According to r²SCAN with HSE06 band edges, tellurium incorporated on the antimony sublattice (TeSb) in CuPdSbS₃ [No. 19] has a no-phonon line energy for hole trapping by the defect in charge state 0 of 0.89 eV, a relaxation energy for hole capture in charge state 0 of 0.26 eV, a mean phonon energy Eph for capture of a hole by the 0 charge state of 16 meV, a lower bound on the Huang–Rhys factor S for hole capture in charge state 0 of 16.4, a classical activation barrier to radiationless hole capture at a centre of charge 0 of 0.38 eV and a vertical emission energy for radiative hole capture by the 0 state of 0.63 eV.